DFT results

We ran r2SCAN+U on Fe$_2$Si$_2$O$_9$H$_4$ (space group P1, triclinic) and found that its site magnetic moment (max.) is 4.03 Bohr magnetons, its spontaneous magnetization is 0.00 T and its energy by which FM order is favored over the best competing order is -5 meV per magnetic atom. When MnThSiO (space group P4/nmm, tetragonal) is calculated with r2SCAN meta-GGA, the site magnetic moment (max.) is 3.55 Bohr magnetons, the spontaneous magnetization is 0.00 T, the Fermi-level spin polarization magnitude is 0.0 % and the energy by which FM order is favored over the best competing order is -256 meV per magnetic atom. We ran r2SCAN+U on FeNi$_5$Li$_3$O$_9$ (space group C2/m, monoclinic) (remark: the magnetic order is undecided) and found that its site magnetic moment (max.) is 3.95 Bohr magnetons, its spontaneous magnetization is 0.15 T and its energy by which FM order is favored over the best competing order is -16 meV per magnetic atom. We ran r2SCAN meta-GGA on inverse spinel Fe$_3$O$_4$ and found that its site magnetic moment (max.) is 3.62 Bohr magnetons, its spontaneous magnetization is 0.64 T, its Fermi-level spin polarization magnitude is 100 % and its energy by which FM order is favored over the best competing order is -241 meV per magnetic atom. In experiments on it, the ordered moment is 3.6 μB (single crystal, for Fe, 298 K, B (octahedral) site, possibly 1.2% Ti, room temperature uncertain) and the saturation magnetisation is 0.603 T (magnetite, 298 K).